Co2Ga5Sr (space group Immm), (100) surface plane, thickness t = 9.9 Å by DFT-r2SCAN → work function 4.0 eV
Ag2Bi2In (space group P21/m) by r2SCAN+rVV10 → field gradient Vzz (In) 13.3 ×10²¹ V/m², field gradient's asymmetry (In) 0.00, quadrupole coupling size (In) 248 MHz, highest NQR line (In) 41.4 MHz
MgSiO3 (space group Pbca) by DFT-r2SCAN → vibrational free energy (50 K) 93 meV/atom, vibrational free energy (100 K) 92 meV/atom, vibrational free energy (200 K) 87 meV/atom, vibrational free energy (298 K) 77 meV/atom, vibrational free energy (600 K) 14 meV/atom, vibrational free energy (1000 K) -122 meV/atom
NiTe4Ti2 (space group C2/m) by DFT-r2SCAN → magnetic moment 0.0 μB per atom
AgCuZn2 (space group P4/mmm) by DFT-r2SCAN (remark: metallic, and in good metals electrons carry most of the heat) → bulk over shear modulus 3.12, longitudinal sound speed 4.36 km/s, transverse sound speed 2.06 km/s, mean sound speed 2.32 km/s, Debye temperature 287 K, minimum lattice thermal conductivity 0.81 W/(m K)
C4Ti2V3 (space group C2/m) by DFT-r2SCAN → mean Bader basin volume (Ti) 10.1 Å³, mean Bader basin volume (V) 8.8 Å³, mean Bader basin volume (C) 11.4 Å³
Co3Ir3Ti2 (space group R-3m), (2+2) SL by SOGGA → volume 13 Å³ per atom
CuHgInTe3 (space group Cm) by r2SCAN+rVV10 → elastic constant (C11) 81.9 GPa, elastic constant (C12) 29.2 GPa, elastic constant (C13) 35.5 GPa, elastic constant (C22) 77.3 GPa, elastic constant (C23) 37.6 GPa, elastic constant (C33) 71.7 GPa
MoSTe/MoSi2N4 van der Waals heterostructure by r2SCAN+rVV10 with HSE06 band edges → electron barrier from the lower sheet into the upper 0.367 eV
Al4BaPbS8 (space group P422), biaxially strained by +3% in the (100) plane by DFT-HSE06 → theoretical smallest direct gap 4.057 eV, energy relative to the unstrained cell 11.37 meV/atom, mean in-plane stress, positive in tension 2.420 GPa
HfZr7C4O (space group R3m) by MACE-MPA-0 (machine-learned potential) (remark: without LO-TO splitting) → highest zone-center phonon 539 cm⁻¹
BCaIr (space group P-6m2) by DFT-r2SCAN → width of hyperbolic range 0.37 eV, mean interband ε2 from 800 to 2500 nm 16